First-principles data

alpha-Sr2V2O7 [P-1] was studied in r2SCAN+U, scaled to measurement, where its Mn²⁺ emission energy (r2SCAN+U) equals 1.74 eV.